Computed values

According to r²SCAN, BaPdO3 [P6_3mc, no. 186] has an elastic modulus c11 of 125 GPa, an elastic modulus c12 of 43.8 GPa, an elastic modulus c13 of 25.3 GPa, an elastic modulus c33 of 196 GPa and an elastic modulus c44 of 9.2 GPa.
At the r2SCAN+rVV10 with HSE06 band edges level, Fm-3m LiBr(110) on P6/mmm Li3N(10-10) shows a valence band discontinuity ΔEv (positive if higher in LiBr) of -3.73 eV and a conduction band discontinuity ΔEc (positive if higher in LiBr) of 0.394 eV.
At the r2SCAN shifted to the HSE06 gap level, Cs3Al2H9 [P6_3/mmc, no. 194] shows a direct-transition absorption onset at α = 1 × 10⁴ cm⁻¹ of 4.99 eV, a calculated absorption threshold measured from the band-gap energy of 0.65 eV, a direct-transition absorption onset at α = 10 × 10⁴ cm⁻¹ of 5.34 eV, an α_dir(589 nm) of 0.00 per μm and a maximum theoretical PV efficiency for a 0.5-micrometer-thick absorber (direct absorption only) of 0.0 %.
According to r²SCAN, Ag2MgGeS4 [Pmn2_1, no. 31] has an RMS atomic displacement (Ag, a axis, 298 K) of 0.202 angstrom, a root mean square displacement (RMSD) of Ag along the crystallographic b axis at 298 K of 0.163 angstrom, a r.m.s. amplitude of thermal vibration of Ag along the c-axis at T = 298 K of 0.159 angstrom, an RMS atomic displacement (Mg, a axis, 298 K) of 0.124 angstrom, a root mean square displacement (RMSD) of Mg along the crystallographic b axis at 298 K of 0.134 angstrom and a r.m.s. amplitude of thermal vibration of Mg along the c-axis at T = 298 K of 0.130 angstrom.
At the PBEsol level, Au3BiSe4 [C2/m, no. 12] shows a mean atomic volume of 22.5 Å³ per atom.
According to r²SCAN, MgZn2Ga5 [Immm] has a Zn 3d projected DOS at the Fermi level (states/eV per Zn atom) of 0.013, a Ga 4s projected DOS at the Fermi level (states/eV per Ga atom) of 0.10 and a Ga 4p projected DOS at the Fermi level (states/eV per Ga atom) of 0.24.
According to r2SCAN+rVV10, ordered BaTe0.2S0.8 [C2/m, no. 12] (300 K) has a 50% quantile of the κL-weighted phonon frequency distribution for a 100 nm grain size of 46 cm⁻¹ and a 90% quantile of the κL-weighted phonon frequency distribution for a 100 nm grain size of 97 cm⁻¹.
According to r²SCAN, Ti2AlGe3 [Amm2, no. 38] has an occupation n_4p per Ge atom of 2.9 and a centre of gravity of the occupied Ge 4p states with respect to the Fermi energy of -3.68 eV.